Simulation summary

PBEsol+DMFT at 600 K, paramagnetic run on Ni4Pd in R-3m, double counting: following, bands: pbesol, kelvin: 600 finished: band gap of the paramagnetic state from DMFT = 0.0 eV
r2SCAN+rVV10 run on Fm-3m SrF2(110) on P4/nmm LaOF(100), fit 2 finished: ideal work of separation (W_sep) = 1.72 J m-2, shortest interatomic distance across the interface = 2.50 Å, potential step due to the interface dipole = -0.119 eV
HSE06 hybrid DFT run on ReO3-type uranium(VI) oxide finished: formation energy = -3.23 eV per atom [experimental value: formation enthalpy = -291.5 kcal/mol, or -3.16 eV/atom (δ, cubic, 298 K)]
r2SCAN meta-GGA run on ZrTi₄Ga₂ in Cmmm, orthorhombic finished: N_4d(E_F) of Zr in states/(eV·Zr atom) = 0.72, N_3d(E_F) of Ti in states/(eV·Ti atom) = 0.75, N_4s(E_F) of Ga in states/(eV·Ga atom) = 0.008, N_4p(E_F) of Ga in states/(eV·Ga atom) = 0.16
r2SCAN+SOC run on Ge₂N₂O in Cmc2₁, orthorhombic, point defect Se_N, 1 out of 16 finished: theoretical maximum gap around the Fermi energy = 2.583 eV, theoretical gap between the highest occupied and lowest unoccupied levels = 0.000 eV
r2SCAN meta-GGA run on cubic ytterbia finished: width of the fully spin-polarized energy window below the VBM = 0.14 eV, E_CBM(opposite spin) − E_CBM = 0.18 eV
PET-MAD-S 1.6 (machine-learned potential) run on ordered Cd₀.₅Zn₀.₅SiAs₂ in I4̄, tetragonal finished: lowest zone-center optical phonon frequency (negative if imaginary) = 64.59 cm⁻¹
r2SCAN meta-GGA run on Sm₃MnGaS₇ in P6₃, hexagonal finished: root-mean-square displacement of Sm along one axis at 298 K = 0.091 Å, root-mean-square displacement of Mn along one axis at 298 K = 0.100 Å, root-mean-square displacement of Ga along one axis at 298 K = 0.089 Å, root-mean-square displacement of S along one axis at 298 K = 0.090 Å
r2SCAN with the coupling to phonons run on YTc₄Si₂ in Cmmm, orthorhombic, spin-orbit: if heavy finished: electronic heat capacity coefficient calculated with r2SCAN, after any correction for spin-orbit interaction = 24.06 mJ/(mol K²)
vdW-DF-cx run on germanium disulfide (GeS₂) in P3̄c1, trigonal finished: formation energy = -0.27 eV per atom [experimental value: GeS2 (phase not stated): formation enthalpy = -0.4332 eV/atom (298 K)]
r2SCAN+rVV10 run on Tl₂Hg₃S₄ in C2/c, monoclinic finished: formation energy relative to the convex hull = 0.0 meV atom⁻¹, atomization energy per atom = 2.45 eV per atom, mass per unit volume = 8.26 g/cm3, E_form (SOC) = -0.288 eV per atom
r2SCAN meta-GGA run on Ca₂Mg₃Ir₂ in C2/m, monoclinic finished: N_3d(E_F) of Ca in states/(eV·Ca atom) = 0.29, N_5d(E_F) of Ir in states/(eV·Ir atom) = 0.39
DFT (PBEsol) run on InAu₂Bi in Amm2, orthorhombic finished: V/N = 22.3 Å3/atom
r2SCAN meta-GGA run on Sr₂MnMoN₄ in Pmmn, orthorhombic (remark: without LO-TO splitting) finished: highest optical phonon frequency at Γ = 883 cm⁻¹
r2SCAN + spin-orbit coupling run on K₂AgBi in Cmcm, orthorhombic (remark: The undoped crystal's own electrons and holes change the coefficient by 10 μV/K or more up to 10¹⁸ per cm³ at 900 K, and the second set's often at heavier doping and lower temperature too. Those values hang on the gap, and on giving electrons and holes the same relaxation time. r2SCAN usually makes a gap too narrow. HSE06 gives these bands a gap of 1.12 eV) finished: S (undoped, 600 K) = -544 μV K⁻¹, S (undoped, 900 K) = -404 μV K⁻¹
r2SCAN meta-GGA run on Hf₂MoB₂ in P4/mbm, tetragonal finished: N_5d(E_F) of Hf in states/(eV·Hf atom) = 0.37, N_4d(E_F) of Mo in states/(eV·Mo atom) = 1.00, N_2p(E_F) of B in states/(eV·B atom) = 0.18
r2SCAN+U run on LiCoPaO₄ in Imma, orthorhombic finished: modulus of the Co atomic spin moment with SO coupling = 2.60 μ_B
r2SCAN meta-GGA run on Sr2ZnAl7 in P-4m2 finished: density of states at the Fermi level = 0.21 per eV per atom
r2SCAN meta-GGA run on Mn₅Ge₃ in I4/mcm, tetragonal finished: Mn–Ge nearest-neighbor distance = 2.52 Å, d_NN(Ge–Ge) = 2.57 Å
r2SCAN meta-GGA run on LaMn₆GaGe₅ in Amm2, orthorhombic finished: V/N = 16.6 Å3/atom
r2SCAN+rVV10 with HSE06 band edges run on RbNaS in P4/nmm, tetragonal, point defect Hᵢ finished: (+1/0) level relative to the valence band maximum = 2.00 eV, (+1/0) level's depth below the conduction band minimum = 1.46 eV
r2SCAN+rVV10 run on Nd3Au3Bi4 in I-43d, (110) surface, ending in NdAu over Bi and, on the other side, ending in 2 Bi over NdAu finished: surface energy γ̄ (mean of top and bottom surfaces) = 1.08 J m-2, average isotropic surface stress (positive = tensile) = 1.0 N/m
HSE06 hybrid DFT run on monoclinic indium tantalate, point defect Ti_Ta finished: (+3/+2) level relative to the valence band maximum = 0.77 eV, (+3/+2) level's depth below the conduction band minimum = 4.53 eV, (0/−1) level relative to the valence band maximum = 1.12 eV, (0/−1) level's depth below the conduction band minimum = 4.18 eV, (−1/−2) level relative to the valence band maximum = 5.17 eV, (−1/−2) level's depth below the conduction band minimum = 0.13 eV
DFT (PBEsol) run on PtGeSi in F4̄3m, cubic finished: V/N = 16.8 Å3/atom